First-principles data

r2SCAN run on YIn2 (space group I41/amd) finished: unit cell volume (24 atoms) = 609.8 Å³, volume per atom = 25.41 Å³
r2SCAN run on Li5AgTa2Te8 (space group I-4m2, tetragonal) finished: volume of the unit cell (Z = 2) = 1145 Å³
PBEsol run on Sc2Co3Cu3Au (space group Cm) finished: unit cell volume = 241.7 Å³, number of formula units Z = 2
r²SCAN+D4 run on Ag3Te2 (space group P-3m1, trigonal) finished: unit cell volume = 121.0 Å³, number of formula units Z = 1
r2SCAN run on Fe12NiGe3 (space group Pm-3m) finished: cell volume V = 191.8 Å³, number of atoms in the cell = 16
HSE06+D3 run on LuW7S16 (space group R3m, rhombohedral) finished: cell volume V (hexagonal axes) = 1248 Å³, number of formula units Z = 3
r²SCAN+rVV10 run on TlPuSn2Cl8 (space group P-1, triclinic) finished: unit-cell volume (12 atoms) = 365.0 Å³
r²SCAN+rVV10 run on SmOI (space group P4/nmm, tetragonal) finished: unit cell volume (6 atoms) = 147.7 Å³, volume per atom = 24.61 Å³
PET-OMat-S (machine-learned potential) run on Sn5C3 (space group P-43m, cubic) finished: unit cell volume (8 atoms) = 167.7 Å³
PBE run on KMnO4 (space group P-4, tetragonal) finished: cell volume (Z = 3) = 322.7 Å³
HSE06 run on TiMoNi2Al4 (space group Pmm2, orthorhombic) finished: cell volume (Z = 1) = 110.2 Å³
LDA run on Ni3Sn-type MoRh3 finished: volume of the conventional unit cell = 108.4 Å³, number of formula units Z = 2